DFT results

Calculations on Al4S4TeSe (space group #44) with r²SCAN (remark: without LO-TO splitting) yield a highest phonon wavenumber at q = 0 (without LO–TO splitting) of 494 1/cm.
Calculations on Si2Se (space group #18) with HSE06+D3 yield a calculated band gap Eg of 0.77 eV.
Calculations on C2H5CdN3O5S (space group #2) with r²SCAN and r²SCAN+rVV10 yield a highest polar longitudinal optical phonon frequency of 3505 1/cm.
Calculations on Cu at an interstitial site (Cu_i) in Y2(CN2)3 (space group #12) with HSE yield a (1+/2+) thermodynamic transition level above the valence band edge of 0.38 eV, a (1+/2+) thermodynamic transition level below the conduction band edge of 3.19 eV, a (0/1+) thermodynamic transition level above the valence band edge of 2.80 eV, a (0/1+) thermodynamic transition level below the conduction band edge of 0.77 eV, a (1-/0) thermodynamic transition level above the valence band edge of 3.20 eV and a (1-/0) thermodynamic transition level below the conduction band edge of 0.37 eV.
With r²SCAN, we obtain for HoRhIn5 (space group P4/mmm) a CIE L* of 81, a CIELAB a* (+ red, − green) of 0.00, a CIE 1976 b* coordinate of -2 and a C*ab of 2.
Calculations on Hf2RhAu6 (space group C2/m) with r²SCAN yield a CIE L* of 77, a CIELAB a* (+ red, − green) of 0.00, a CIE 1976 b* coordinate of 1 and a C*ab of 1.
With r²SCAN, we obtain for HfTi2Ir3 (space group #123) an unscreened intraband plasma energy of 4.08 eV, a lowest unscreened intraband plasma energy over electric-field directions of 2.92 eV, a lowest plasmon energy of 13.84 eV, a solar absorptance at zero transmittance of 43 %, a visible light transmittance of a 10 nm film of 15 % and a hyperbolic spectral bandwidth Δ(ħω) of 0.00 eV.
Calculations on RuGa2 (space group #70) (+0.75% (001) biaxial strain) with GGA-PBEsol yield a calculated band gap Eg of 0.19 eV. Experimentally, unstrained RuGa2 (Fddd) has an optical gap of 0.85 eV (300 K, direct).